First-principles data

DFT (PBEsol) gives Sm2SbO2 (space group I4/mmm) a unit cell volume (10 atoms) of 201.8 Å³ and a volume per atom of 20.18 Å³.

DFT (r2SCAN) gives CsCl-type SnTe a unit cell volume of 58.50 Å³, a number of formula units Z of 1 and a volume per atom of 29.25 Å³.

DFT (r2SCAN) predicts that FeZn5 (space group R32) (remark: not the ground state) has a unit cell volume (hexagonal axes) of 245.2 Å³ and a number of formula units Z of 3.

PET-MAD-S 1.6 (machine-learned potential) predicts that SrPbW2S8 (space group I-4) has a unit cell volume of 618.2 Å³ and a number of atoms in the cell of 24.

DFT-LDA predicts that Cu2InAlO4 (space group R-3m) has a unit cell volume (hexagonal axes) of 276.2 Å³, a number of formula units Z of 3 and a volume per atom of 11.51 Å³.

PET-MAD-S 1.6 (machine-learned potential) gives Cu2PbS2Se (space group Imm2) a unit cell volume (Z = 2) of 264.9 Å³ and a volume per atom of 22.08 Å³.

DFT (r2SCAN) predicts that Ca2NiPt3Al4 (space group P-4m2) has a unit cell volume of 182.1 Å³ and a number of atoms in the cell of 10.

DFT (r2SCAN) gives Mn3Co4Zn (space group R-3m) a unit cell volume (hexagonal axes, Z = 3) of 281.4 Å³.

DFT (r2SCAN) predicts that La6NiAu2N (space group P2_1/c) has a unit cell volume of 553.2 Å³ and a number of atoms in the cell of 20.

DFT (PBEsol) predicts that Ag2Au6BiSb (space group C2) has a unit cell volume of 375.3 Å³ and a number of formula units Z of 2.

DFT (r2SCAN) predicts that ZrMnAu2 (space group P4/nmm) has a unit cell volume (Z = 18) of 1300 Å³.

r2SCAN+D3(BJ) predicts that Mg2Rh6C (space group Fm-3m) has a unit cell volume of 478.8 Å³, a number of formula units Z of 4 and a volume per atom of 13.30 Å³.

optB88-vdW gives Ca2ZnSi (space group Amm2) a unit cell volume of 198.7 Å³ and a number of formula units Z of 2.

r2SCAN+D3(BJ)-ATM predicts that K2InF5 (space group P4/mmm) has a unit cell volume (8 atoms) of 152.2 Å³ and a volume per atom of 19.03 Å³.

r2SCAN+rVV10 gives LiAlHO (space group P2/m) a unit cell volume (64 atoms) of 586.9 Å³.

DFT (r2SCAN) predicts that Pd3Sn (space group I4/mmm) has a unit cell volume of 128.0 Å³ and a number of atoms in the cell of 8.

r2SCAN+U gives Cr2SbO6 (space group P42/mnm) a unit cell volume (Z = 2) of 185.8 Å³.

DFT (r2SCAN) predicts that Hf5TiN5 (space group C2/m) has a unit cell volume (22 atoms) of 269.5 Å³.

r2SCAN+rVV10 predicts that LiGaS2 (space group Pna21) has a unit cell volume of 316.5 Å³ and a number of atoms in the cell of 16.

hybrid DFT (HSE06) predicts that Rb5Au3O2 (space group Pbam) has a unit cell volume of 619.6 Å³ and a number of atoms in the cell of 20.

DFT-LDA predicts that In2GaP2Sb (space group P3m1) has a unit cell volume of 156.9 Å³ and a number of formula units Z of 1.

DFT (r2SCAN) predicts that Ag2PbS2 (space group P-3m1) has a unit cell volume of 111.4 Å³ and a number of atoms in the cell of 5.

hybrid DFT (HSE06) gives Ca2RuO5 (space group P2_1/c) a unit cell volume (32 atoms) of 400.0 Å³ and a volume per atom of 12.50 Å³.

PBE+D4 gives HgCd3S2Se2 (space group P3m1) a unit cell volume of 219.4 Å³ and a number of formula units Z of 1.